First-principles data

We ran PBEsol on hexagonal-diamond Ge (P63/mmc) and found that its unit cell volume (4 atoms) is 91.83 Å³.
When Sr3Sc4O9 (R3) is calculated with r2SCAN, the unit cell volume (hexagonal axes) is 662.9 Å³ and the number of atoms in the cell is 48.
When TiCu2Al (Fm-3m) is calculated with r2SCAN+D3(BJ), the unit cell volume (16 atoms) is 209.5 Å³ and the volume per atom is 13.09 Å³.
We ran r2SCAN+U+rVV10 on CuScO3 (Pnma) and found that its unit cell volume is 194.2 Å³ and its number of atoms in the cell is 20.
When LaB3C3 (R3m) is calculated with PET-OMat-S (machine-learned potential) (remark: doubtful: it relaxed to a cell whose proportions differ from the given one's by over 8%), the unit cell volume (hexagonal axes) is 214.5 Å³ and the number of atoms in the cell is 21.
We ran r2SCAN on Li6MgHfO6 (R3) and found that its unit cell volume (hexagonal axes) is 396.9 Å³, its number of atoms in the cell is 42 and its volume per atom is 9.450 Å³.
When Sc6CN2 (C2/m) is calculated with r2SCAN, the unit cell volume is 296.5 Å³ and the number of formula units Z is 2.
When cubic spinel CaFe2O4 is calculated with r2SCAN+U, the unit cell volume (56 atoms) is 683.2 Å³ and the volume per atom is 12.20 Å³.
When CsMg4Bi3 (P4/mmm) is calculated with PBEsol, the unit cell volume is 262.6 Å³ and the number of formula units Z is 1.
We ran PBEsol on MgW (Cmmm) and found that its unit cell volume is 66.52 Å³ and its number of atoms in the cell is 4.
We ran PBEsol on PbSnCdSe3 (I4mm) and found that its unit cell volume is 311.1 Å³, its number of formula units Z is 2 and its volume per atom is 25.92 Å³.
We ran PBE on ordered Mg0.25Cd0.5Zn0.25O (Pmmm) and found that its unit cell volume (8 atoms) is 96.68 Å³.